{"compound": "monoclinic ZnGeP2O8", "space_group": "C2/m", "system": "electrons", "method": "HSE06 + SOC", "Seebeck coefficient at 900 K (doping 1e+18 per cm³) [μV/K]": -533, "Seebeck coefficient at 900 K (doping 1e+19 per cm³) [μV/K]": -336, "Seebeck coefficient at 900 K (doping 1e+20 per cm³) [μV/K]": -155}
{"compound": "monoclinic KHC3O2", "space_group": "P21/c", "system": "holes", "method": "HSE06 + SOC", "remark": "The holes are so heavy that they may hop rather than move in bands, which the calculation assumes", "Seebeck coefficient at 900 K (doping 1e+18 per cm³) [μV/K]": 818, "Seebeck coefficient at 900 K (doping 1e+19 per cm³) [μV/K]": 620, "Seebeck coefficient at 900 K (doping 1e+20 per cm³) [μV/K]": 420, "Seebeck coefficient at 900 K (doping 1e+21 per cm³) [μV/K]": 215}
{"compound": "monoclinic CdCu2GeTe2S2", "space_group": "C2", "system": "electrons", "method": "HSE06 + SOC", "Seebeck coefficient at 900 K (doping 1e+18 per cm³) [μV/K]": -462, "Seebeck coefficient at 900 K (doping 1e+19 per cm³) [μV/K]": -283, "Seebeck coefficient at 900 K (doping 1e+20 per cm³) [μV/K]": -156}
{"compound": "orthorhombic Ba4SeS3", "space_group": "Cmmm", "system": "holes", "method": "HSE06 + SOC", "Seebeck coefficient at 900 K (doping 1e+18 per cm³) [μV/K]": 762, "Seebeck coefficient at 900 K (doping 1e+19 per cm³) [μV/K]": 564, "Seebeck coefficient at 900 K (doping 1e+20 per cm³) [μV/K]": 369, "Seebeck coefficient at 900 K (doping 1e+21 per cm³) [μV/K]": 190}